Simulation summary

Calculations on a (110) slab of ZnInGaSe4 (zinc indium gallium selenide) (I-4) with r2SCAN+rVV10 (remark: may be polar) yield a surface energy of 0.71 J/m2.

With r2SCAN+U, we obtain for F5Ni3O (P2/m) an energy above hull of 69 meV/atom and a density of 4.81 g/cm³.

With r2SCAN and r2SCAN+rVV10, we obtain for C12H22CaO14 (C2) a refractive indices for light polarised (at θ = 55° from z and φ = 0° from x) of 1.540, a refractive indices for light polarised (along b) of 1.597 and a refractive indices for light polarised (at θ = 35° from z and φ = 180° from x) of 1.618.

With r2SCAN and r2SCAN+rVV10, we obtain for P2Rb3S8Sm (P21) (remark: signs depend on the cell's orientation) a Pockels coefficient (r41) of 0.06 pm/V and a Pockels coefficient (r43) of 0.06 pm/V.

Calculations on PbO2 (lead dioxide) (I41/amd) (ε_biax = -3% in the (100) plane) with DFT (r2SCAN) yield a calculated smallest direct gap of 0.843 eV.

With r2SCAN+rVV10, we obtain for amorphous In46Zn35Sn19 oxide (remark: a learned potential made the glass; this method failed its lab check; its conductivities tend to be low) a Allen-Feldman thermal conductivity (100 K) of 0.453 W/(m K), a Allen-Feldman thermal conductivity (150 K) of 0.594 W/(m K), a Allen-Feldman thermal conductivity (200 K) of 0.691 W/(m K), a Allen-Feldman thermal conductivity (250 K) of 0.757 W/(m K), a Allen-Feldman thermal conductivity (400 K) of 0.857 W/(m K) and a Allen-Feldman thermal conductivity (500 K) of 0.886 W/(m K).

Calculations on a (100) slab of orthorhombic lanthanum gallate (O-terminated, with LaGaO beneath) with DFT (r2SCAN) yield a surface energy of 1.35 J/m2.

Calculations on intermetallic Sr2Cu2Al (Immm) with optB86b-vdW yield a density of states within about 0.2 eV of the Fermi level of 0.618 states/eV per atom.

Calculations on the Zn self-interstitial in Rb2ZnH4 (rubidium zinc hydride) (Pnma) with hybrid DFT (HSE06) yield a transition level above valence band (+2/+1) of 2.40 eV, a transition level below conduction band (+2/+1) of 2.79 eV, a transition level above valence band (+1/0) of 2.48 eV, a transition level below conduction band (+1/0) of 2.71 eV, a transition level above valence band (0/-1) of 4.68 eV and a transition level below conduction band (0/-1) of 0.51 eV.

With AMSET without the carriers' screening of phonons (r2SCAN's bands fitted to HSE06's, with spin-orbit coupling), we obtain for MgNb4O10 (magnesium niobium oxide) (P1) a share of polar phonons in the pure crystal's scattering of holes at 600 K of 87 %, a ratio of the best axis's peak power factor with holes at 600 K by AMSET to the worst axis's at that doping of 9.1, a peak power factor with holes at 600 K by AMSET along the best axis of 6.5 μW/(cm K²), a conductivity with 10¹⁹ holes per cm³ at 600 K by AMSET of 2 S/cm and a mobility with 10¹⁹ holes per cm³ at 600 K by AMSET of 1 cm²/(V s).

With hybrid DFT (HSE06), we obtain for AgCu5 (P4/mmm) a lowest optical phonon at the zone centre (negative if imaginary) of 72.81 cm⁻¹.

Calculations on Sr2CaBiO6 (strontium calcium bismuth oxide) (P21/c) with DFT (r2SCAN) yield an elastic constant (C44) of 43.7 GPa, an elastic constant (C55) of 37.6 GPa, an elastic constant (C66) of 47.8 GPa, an elastic constant (C15) of 1.5 GPa, an elastic constant (C25) of -5.9 GPa and an elastic constant (C35) of 7.5 GPa.

With vdW-DF-cx, we obtain for a neutral Sc antisite on the Hf site in intermetallic ScHfZr2 (P4/mmm) (32-atom supercell) a density of states within about 0.4 eV of the Fermi level of 1.439 states/eV per atom.

With r2SCAN+rVV10 with HSE06 band edges, we obtain for a FeAl3Si2(001) [Pbcn] contact to Sr2ZnN2(001) [I4/mmm] (remark: this method failed a lab check: a barrier's change between two metals on one substrate) an electron barrier of 0.22 eV and a hole barrier of 1.40 eV.

Calculations on a (0001) slab of BiGaO6Te (P312) (terminated by a half layer of Bi, with 3 O beneath, from the bulk band edges) with hybrid DFT (HSE06) yield a surface ionization energy of 5.79 eV.

Calculations on the CuScO2(11-22) [P63/mmc]/GaAs(110) [F-43m] interface, lattice match 2 with r2SCAN+rVV10 with HSE06 band edges yield a valence offset (film less substrate) of -1.07 eV and a conduction offset (film less substrate) of 1.28 eV.